[HSEsol] BaCaGa4O8 (space group Imm2): cell volume = 380.8 Å³, number of atoms in the cell = 28
[LDA] tetragonal LiNaCl2 (space group P4/mmm, no. 123): cell volume = 72.86 Å³, number of formula units Z = 1, volume per atom = 18.22 Å³
[r2SCAN] hexagonal Al3Zr3C5 (space group P63/mmc, no. 194): cell volume = 268.2 Å³, number of atoms in the cell = 22, volume per atom = 12.19 Å³
[r²SCAN+D4] rhombohedral TaSi2P4 (space group R3m, no. 160): cell volume (hexagonal axes, 21 atoms) = 404.9 Å³